Task: estimate the DFT (r2SCAN) result for orthorhombic Ca3Au4Ga4 (Immm).
Answer: calculated band gap with SOC 0.00 eV

Task: estimate the hybrid DFT (HSE06) result for a statistically disordered mixed crystal of Hf0.233Zr0.767S3 (P21/m).
Answer: calculated band gap with SOC 1.97 eV, calculated minimum direct energy gap 2.05 eV and calculated Eg bowing factor 0.05 eV

Task: estimate the r2SCAN+rVV10 result for tetragonal SrLa2SbN (P4/mmm).
Answer: calculated band gap with SOC 0.00 eV

Q: What does hybrid DFT (HSE06) give for trigonal NiPd2Te6 (P-31m)?
A: The calculated band gap with SOC is 0.00 eV.

Q: What does DFT (r2SCAN) give for orthorhombic Ca3Pt2Ga9 (Immm)?
A: The calculated band gap with SOC is 0.00 eV.

Task: estimate the DFT (r2SCAN) result for monoclinic Ca8Au2Zn (Cm).
Answer: calculated band gap with SOC 0.00 eV

Task: estimate the hybrid DFT (HSE06) result for tetragonal BaRu2Sb2 (I4/mmm).
Answer: calculated band gap with SOC 0.00 eV

Q: What does DFT (r2SCAN) give for Mn2Pd2Au5 (Cc)?
A: The calculated band gap with SOC is 0.00 eV.

Task: estimate the DFT (r2SCAN) result for monoclinic Mg2PdAu8 (C2/m).
Answer: calculated band gap with SOC 0.00 eV

Q: What does r2SCANh give for monoclinic Pb8Ti15TcO39N (Cm)?
A: The calculated band gap with SOC is 2.16 eV, the density is 5.91 g/cm3 and the E_hull (compound itself excluded from the hull) is 52 meV atom⁻¹.

Task: estimate the r2SCAN+rVV10 result for tetragonal Sr4SbAs2 (I-42d).
Answer: calculated band gap with SOC 0.00 eV

Task: estimate the hybrid DFT (HSE06) result for cubic Al32SbN31 (P-43m).
Answer: calculated band gap with SOC 2.09 eV

Task: estimate the DFT (r2SCAN) result for monoclinic Hf2TiNi2Pd2As4 (Pm).
Answer: calculated band gap with SOC 0.00 eV

Q: What does DFT (r2SCAN) give for cubic Ca4MgPt (F-43m)?
A: The calculated band gap with SOC is 0.00 eV.

Task: estimate the hybrid DFT (HSE06) result for tetragonal Y2SnTe (I41/amd).
Answer: calculated band gap with SOC 0.00 eV

Q: What does r2SCAN+rVV10 give for rhombohedral Rb4Ce3BiS8 (R-3m)?
A: The calculated band gap with SOC is 0.59 eV.

Task: estimate the hybrid DFT (HSE06) result for a statistically disordered mixed crystal of AgAlTe0.5S1.5 (I-42d).
Answer: calculated band gap with SOC 2.30 eV

Q: What does DFT (r2SCAN) give for monoclinic Sr2InHfO6 (P21/c)?
A: The calculated band gap with SOC is 0.00 eV.

Task: estimate the DFT (r2SCAN) result for tetragonal La2Pd3AuSn4 (P-4m2).
Answer: calculated band gap with SOC 0.00 eV

Task: estimate the hybrid DFT (HSE06) result for triclinic Na4Ag4GaAl7O16 (P1).
Answer: calculated band gap with SOC 3.15 eV, density 4.23 g/cm3 and E_hull (compound itself excluded from the hull) 22 meV atom⁻¹

Task: estimate the DFT (r2SCAN) result for MnPt15Cu4 (P4/mmm).
Answer: calculated band gap with SOC 0.00 eV

Task: estimate the r2SCAN+rVV10 result for rhombohedral HgSnBi2 (R-3m).
Answer: calculated band gap with SOC 0.00 eV

Q: What does hybrid DFT (HSE06) give for SrReO2N (Pmma)?
A: The calculated band gap with SOC is 0.00 eV.

Task: estimate the hybrid DFT (HSE06) result for a statistically disordered mixed crystal of Ge1.889Si1.111N4 (P63/m).
Answer: calculated band gap with SOC 4.55 eV and calculated minimum direct energy gap 4.58 eV